Simulation summary

| Formula | Space group | System | Functional | Remark | Result |
|---|---|---|---|---|---|
| Cd₂Mg₂S₅Zn | I4̄m2 | - | PBEsol | - | hole mass (harmonic mean over directions) 0.504 m_e; shear modulus (Hill average) 19.81 GPa; Young's modulus (Hill average) 53.75 GPa; elastic constant C11 96.16 GPa; elastic constant C12 36.44 GPa |
| LaLi₂NaSb₂ | P3̄m1 | - | PBEsol | doubtful: the gap is so narrow that the bands may be inverted | hole mass (harmonic mean over directions) 0.336 m_e |
| GeSi₅ | P3̄m1 | +2% [0001] uniaxial strain, lateral dimensions fixed | PBEsol | doubtful: the gap is so narrow that the bands may be inverted | hole mass (harmonic mean over directions) 0.183 m_e |
| Ne | Im-3m | - | r2SCAN+D3(BJ) | doubtful: two programs disagree under rVV10 | hole mass (harmonic mean over directions) 5.629 m_e |
| AgO₆P₃ | P2/m | - | r²SCAN | - | hole mass (harmonic mean over directions) 1.089 m_e |
| Ba2TlNbO6 | R-3 | +0.8% uniaxial strain along [0001] | LDA | doubtful | hole mass (harmonic mean over directions) 0.695 m_e |
| ScInS2 | R3m | - | vdW-DF2 | - | hole mass (harmonic mean over directions) 0.371 m_e |
| Cd₂Hg₂MgS₅ | Imm2 | - | LDA | - | hole mass (harmonic mean over directions) 0.208 m_e |
| BaLi₂PSb | I4mm | - | LAK | - | hole mass (harmonic mean over directions) 0.394 m_e |
| MgCd2ZnO4 | Amm2 | - | PBEsol | - | hole mass (harmonic mean over directions) 0.273 m_e; shear modulus (Hill average) 26.70 GPa; Young's modulus (Hill average) 74.43 GPa; Poisson's ratio (Hill average) 0.394; longitudinal speed of sound in a polycrystal 5.180 km/s |
| SrTiP2O8 | P-3 | - | HSE06 | doubtful | hole mass (harmonic mean over directions) 1.851 m_e |
| Hf₃In₄O₁₂ | P1 | - | MVS | doubtful | hole mass (harmonic mean over directions) 2.378 m_e |